Computed values

Task: estimate the r2SCAN+rVV10 result for monoclinic Sr2NiSb2 (space group No. 12).
Answer: states at Fermi level with spin-orbit coupling 0.49 per eV per atom

Task: estimate the r2SCAN+rVV10 result for Ni3Sn4(001) on nickel oxide (100) (remark: this method failed a lab check: work of separation).
Answer: work of separation 1.39 J/m²

Task: estimate the r2SCAN meta-GGA result for La3Pd4Cu4 (space group Immm).
Answer: reflectance (450 nm) 45 %, reflectance (550 nm) 50 %, reflectance (633 nm) 52 % and reflectance (650 nm) 52 %

Task: estimate the r2SCAN meta-GGA result for rhombohedral CsK2Mg3H9 (space group No. 166).
Answer: electron density of states mass 0.43 m_e, effective density of conduction states at 300 K 7e+18 per cm³, distance to the next conduction band 1.62 eV, hole mass 1.1 m_e, hole density of states mass 2.4 m_e and effective density of valence states at 300 K 9.4e+19 per cm³